Simulation summary

crystal & symmetry & method & result \\
\hline
FePt5 & P-62m & r²SCAN & Fe 3d electron count per atom (filled states) 6.4; band center ε_3d − EF of occupied Fe states -3.91 eV; Pt 5d electron count per atom (filled states) 9.0; band center ε_5d − EF of occupied Pt states -3.45 eV \\
CsSnBrCl2 & I4/mcm & r²SCAN+rVV10 & Cs 5p electron count per atom (filled states) 6.0; Cs 5p-band center vs. VBM (occupied states) -9.02 eV; Sn 5s electron count per atom (filled states) 1.9; Sn 5s-band center vs. VBM (occupied states) -6.15 eV; Sn 5p electron count per atom (filled states) 1.4; Br 4p electron count per atom (filled states) 5.5 \\
C4H12CoN2O6S2 & P21/c & r²SCAN+rVV10 & C 2p electron count per atom (filled states) 2.9; C 2p-band center vs. VBM (occupied states) -5.94 eV; O 2p electron count per atom (filled states) 4.9; O 2p-band center vs. VBM (occupied states) -4.44 eV; S 3p electron count per atom (filled states) 1.3; S 3p-band center vs. VBM (occupied states) -7.61 eV \\
Hf2Rh3Sn2 & R3m & r²SCAN & Sn 5p electron count per atom (filled states) 2.9; band center ε_5p − EF of occupied Sn states -3.80 eV \\
RbMnBr2Cl & R-3m & r²SCAN+U+rVV10 & Cl 3p electron count per atom (filled states) 5.7; Cl 3p-band center vs. VBM (occupied states) -2.65 eV \\
La5Cu5O13 & P4/m & r²SCAN & O 2p electron count per atom (filled states) 4.9; band center ε_2p − EF of occupied O states -3.62 eV \\
CrHfN & P4/nmm & r²SCAN & Cr 3d electron count per atom (filled states) 5.0; band center ε_3d − EF of occupied Cr states -2.53 eV; Hf 5d electron count per atom (filled states) 2.5; band center ε_5d − EF of occupied Hf states -4.23 eV; N 2p electron count per atom (filled states) 4.1; band center ε_2p − EF of occupied N states -5.58 eV \\
ScPt5 & P-62m & r²SCAN & Sc 3d electron count per atom (filled states) 1.8; band center ε_3d − EF of occupied Sc states -2.95 eV; Pt 5d electron count per atom (filled states) 9.0; band center ε_5d − EF of occupied Pt states -3.26 eV \\
CaPdZnGa2 & I-4m2 & r²SCAN & Ga 4p electron count per atom (filled states) 2.8; band center ε_4p − EF of occupied Ga states -2.65 eV \\
La6RhAl2 & P-62m & r²SCAN & La 5d electron count per atom (filled states) 2.3; band center ε_5d − EF of occupied La states -1.29 eV; La 4f electron count per atom (filled states) 0.1; band center ε_4f − EF of occupied La states -1.14 eV; Rh 4d electron count per atom (filled states) 8.3; band center ε_4d − EF of occupied Rh states -2.65 eV \\
BiGeF5 & P1 & r²SCAN & Ge 4p electron count per atom (filled states) 1.0; Ge 4p-band center vs. VBM (occupied states) -2.95 eV; F 2p electron count per atom (filled states) 5.6; F 2p-band center vs. VBM (occupied states) -3.53 eV \\
Sc5Pd4Cu & P4/mmm & r²SCAN & Sc 3d electron count per atom (filled states) 1.8; band center ε_3d − EF of occupied Sc states -2.34 eV; Pd 4d electron count per atom (filled states) 9.3; band center ε_4d − EF of occupied Pd states -3.73 eV; Cu 3d electron count per atom (filled states) 9.7; band center ε_3d − EF of occupied Cu states -3.34 eV \\
La2Zn2Si3 & Cmcm & r²SCAN & La 5d electron count per atom (filled states) 2.5; band center ε_5d − EF of occupied La states -2.70 eV; La 4f electron count per atom (filled states) 0.2; band center ε_4f − EF of occupied La states -1.85 eV; Zn 3d electron count per atom (filled states) 9.9; band center ε_3d − EF of occupied Zn states -8.00 eV \\
Rb3Cu2VCl9 & P-3m1 & r²SCAN+U+rVV10 & Rb 4p electron count per atom (filled states) 6.0; band center ε_4p − EF of occupied Rb states -10.15 eV; Cu 3d electron count per atom (filled states) 9.6; band center ε_3d − EF of occupied Cu states -1.94 eV; V 3d electron count per atom (filled states) 3.4; band center ε_3d − EF of occupied V states -2.86 eV \\
KPb2YI8 & P2/m & r²SCAN+rVV10 & K 3p electron count per atom (filled states) 6.0; K 3p-band center vs. VBM (occupied states) -12.69 eV; Pb 6s electron count per atom (filled states) 2.0; Pb 6s-band center vs. VBM (occupied states) -6.90 eV; Pb 6p electron count per atom (filled states) 1.5; Y 4d electron count per atom (filled states) 1.8 \\
Cm4Se7S & P1 & r²SCAN & occupation number n_6d per Cm atom 1.9; occupation number n_5f per Cm atom 7.1; mean energy of filled Cm 5f states referenced to the top of the valence band -3.74 eV; Se 4p electron count per atom (filled states) 4.4; Se 4p-band center vs. VBM (occupied states) -3.28 eV; S 3p electron count per atom (filled states) 4.7 \\